DFT results

r2SCAN with HSE06 band edges predicts that a strontium self-interstitial (Sr<sub>i</sub>) in trigonal strontium magnesium nitride (SrMg<sub>2</sub>N<sub>2</sub>) (space group #164) (remark: further charges may be stable) has a (2+/+) thermodynamic transition level above the valence band edge of 2.86 eV, a (2+/+) thermodynamic transition level below the conduction band edge of 0.05 eV, a (+/0) thermodynamic transition level above the valence band edge of 2.90 eV and a (+/0) thermodynamic transition level below the conduction band edge of 0.01 eV. r2SCAN+rVV10 predicts that orthorhombic GeSbSe (space group #52) (at 300 K) has a phonon frequency at 50% of cumulative κ<sub>lat</sub> (grain size 100 nm) of 33 cm^-1 and a phonon frequency at 90% of cumulative κ<sub>lat</sub> (grain size 100 nm) of 97 cm^-1.